Cu3Au3Ta2Se8 (copper gold tantalum selenide) [R3m, #160], temperature: 600, bands: hse06, carriers: holes, doping: 19 by strained cells' levels (r2SCAN, without spin-orbit coupling) → hole deformation potential Ξ_h 1.1 eV
Zn2SiSe4 [I-42m, #121] by strained cells' levels (r2SCAN, without spin-orbit coupling) → hole deformation potential Ξ_h 1.0 eV
CsNaTe (cesium sodium telluride) [P4/nmm, #129] by strained cells' levels (r2SCAN, without spin-orbit coupling) → hole deformation potential Ξ_h 1.4 eV